Calculated properties

[r2SCAN+DMFT at 600 K with no U on the anions and a fixed double counting] Nd2CoN3 [Immm], double counting: fixed, bands: r2scan, kelvin: 600 (remark: with mostly assumed scattering): paramagnetic DMFT electronic thermal conductivity at 600 K = 10.6 W m⁻¹ K⁻¹